Calculated properties

r2SCAN+rVV10 gives Sb4SeS2 (space group R-3m) a unit cell volume (hexagonal axes) of 566.5 Å³, a number of atoms in the cell of 21 and a volume per atom of 26.98 Å³.

PET-MAD-S 1.6 (machine-learned potential) gives LuScMn4C4 (space group No. 22) a unit cell volume (Z = 4) of 430.2 Å³ and a volume per atom of 10.76 Å³.

DFT-r2SCAN predicts that RbKSi4O9 (space group No. 2) has a unit cell volume of 1066 Å³ and a number of formula units Z of 4.

SevenNet-0 (machine-learned potential) gives HfTa2Nb2Si5 (space group No. 160) (remark: doubtful: it relaxed to a cell whose proportions differ from the given one's by over 8%) a unit cell volume (hexagonal axes, 30 atoms) of 515.0 Å³.

DFT-HSE06 gives Ag4AuSn (space group No. 5) a unit cell volume (Z = 2) of 222.0 Å³.

DFT-r2SCAN predicts that Ti3MoC4 (space group R-3m) has a unit cell volume (hexagonal axes, Z = 3) of 243.6 Å³ and a volume per atom of 10.15 Å³.

r2SCAN+U gives Zn2FeO3 (space group No. 4) a unit cell volume (Z = 2) of 144.5 Å³ and a volume per atom of 12.04 Å³.

vdW-DF3-opt2 gives Zn2MoO4(SeO3) (space group No. 4) a unit cell volume (Z = 2) of 306.5 Å³ and a volume per atom of 13.93 Å³.